DFT results

| crystal | symmetry | case | functional | moment within spheres of topmost atoms (Gd) [μB] |
|---|---|---|---|---|
| (3 1 1) ZnGd2O4 surface | C2/m, monoclinic | outermost layer a half-occupied layer of Gd2ZnO, subsurface a half-occupied layer of O, a half-occupied layer of O, a half-occupied layer of Gd2ZnO and Gd2ZnO | r²SCAN | 6.82 |